Formula, Space group, Theory, Result
PdV2S2Se4, C2/m, rVV10, unit cell volume (Z = 2) 360.3 Å³; volume per atom 20.02 Å³
Lu3SbO7, "Cmcm, #63", HSE, unit cell volume (44 atoms) 557.0 Å³
Mn2As5P3, P1, GGA-PBEsol, unit cell volume 163.2 Å³; number of atoms in the cell 10
MgGa2S2Se2, "P1, #1", PET-OMat-S (machine-learned potential), unit cell volume 172.5 Å³; number of atoms in the cell 7
Si2CGe, "P-4m2, #115", PET-OMat-S (machine-learned potential), unit cell volume 61.41 Å³; number of atoms in the cell 4
CrOF, P21/m, r2SCAN+U, unit cell volume 289.0 Å³; number of formula units Z 8
KCuH3, I4/mcm, GGA-PBEsol, unit cell volume 222.5 Å³; number of atoms in the cell 20; volume per atom 11.13 Å³
Sc2Te3, Fddd, PET-OMAD-S (machine-learned potential), unit cell volume (80 atoms) 2284 Å³